compound & symmetry & theory & result \\
\hline
Zn$_3$S$_2$Se & R3m, No. 160 & MACE-MPA-0 (machine-learned potential) & cell volume (hexagonal axes) 384.6 Å³; number of atoms in the cell 18; volume per atom 21.37 Å³ \\
Ni$_4$B$_3$ & C2/c, No. 15 & PBE & cell volume (28 atoms) 239.4 Å³ \\
HfZr$_2$PtSe$_8$ & P2/m, No. 10 & r²SCAN+D3(BJ) & cell volume (Z = 1) 289.8 Å³ \\
Ti$_9$Zn$_2$Al & P4/mmm, No. 123 & r2SCAN & cell volume (12 atoms) 195.0 Å³ \\